DFT results

When CsPbAsO4 [P21/m] is calculated with r2SCAN meta-GGA, the electron density-of-states effective mass is 1.6 m0, the conduction band effective density of states N$_c$ at room temperature is 5.2e+19 cm^-3, the energy of the next conduction band above the lowest one is 0.00 eV, the effective mass of holes is 3.5 m0, the hole DOS effective mass is 5.6 m0 and the valence-band effective DOS at room temperature is 3.3e+20 cm^-3.
When HfZrAuN [No. 63] is calculated with r2SCAN meta-GGA, the Fermi-level DOS including spin-orbit effects is 0.29 per eV per atom.
We ran r2SCAN meta-GGA on LiCa$_2$IO$_6$ [No. 14] and found that its main component V$_{zz}$ of the EFG tensor at Li is -0.046 ×10²¹ V/m², its asymmetry parameter of the electric field gradient at Li is 0.49, its magnitude of the Li quadrupole coupling constant is 0.045 MHz, its highest NQR transition frequency for Li is 0.023 MHz, its main component V$_{zz}$ of the EFG tensor at Ca is -2.26 ×10²¹ V/m² and its asymmetry parameter of the electric field gradient at Ca is 0.32.
When Ti$_6$HfSiC$_4$ [No. 187] (in the Ti$_6$AlSiC$_4$ lattice) is calculated with r2SCAN meta-GGA, the mean nearest-neighbour distance is 2.218 Å and the average of the 12 shortest interatomic distances from the Hf site is 3.045 Å.
When HfCrRuAl [No. 216] (ε$_{biax}$ = +1.6% in the (111) plane) is calculated with r²SCAN+SOC, the total magnetic moment per atom is 0.75 μB/atom.
When Rb$_2$NaInO$_3$ [No. 67] is calculated with r2SCAN meta-GGA, the energy separation between the two highest valence bands is 0.03 eV.
We ran DFT (PBEsol) on CaIrSn [No. 129] (at a pressure of 6 GPa) (remark: without LO-TO splitting) and found that its highest phonon wavenumber at q = 0 (without LO–TO splitting) is 234 cm^-1.
We ran r2SCAN meta-GGA on Mg2PtZn6 [P-3m1] and found that its perceptual lightness L* is 87, its CIE 1976 a* coordinate is 3, its colour coordinate b* is 2 and its C*$_{ab}$ is 4.